Computed values

Task: estimate the r2SCAN+rVV10 result for P6/mmm NdGa2(10-11) on P63/mmc Ti2AlN(0001).
Answer: work of separation 3.16 J/m^2, closest atomic contact across the interface 2.55 Å and contact potential difference -0.973 eV

Q: What does r2SCAN with HSE06 band edges give for Mg on Ge's site in Mg2Ge3O8 in C2/m (site 2a at 0 0 0) (remark: further charges may be stable)?
A: The zero-phonon line (ZPL) for electron capture at q = -1 is 3.24 eV, the lattice relaxation energy for electron capture by the -1 charge state is 1.36 eV, the average phonon energy for electron capture in charge state -1 is 61 meV, the lower bound on the Huang–Rhys factor S for electron capture in charge state -1 is 22.2, the configuration-coordinate crossing-point barrier for electron capture by the -1 charge state is 0.66 eV and the emission maximum assuming radiative electron capture by a center of charge -1 is 1.89 eV.

Task: estimate the HSE06 result for YAgKCl<sub>5</sub> in C2/c, No. 15.
Answer: theoretical VBM–CBM gap 5.01 eV

Task: estimate the r²SCAN result for Pt<sub>2</sub>YCaP<sub>2</sub> in P-3m1, No. 164.
Answer: Pt–P nearest-neighbor distance 2.36 Å, Y–Pt nearest-neighbor distance 3.05 Å and Ca–P nearest-neighbor distance 3.13 Å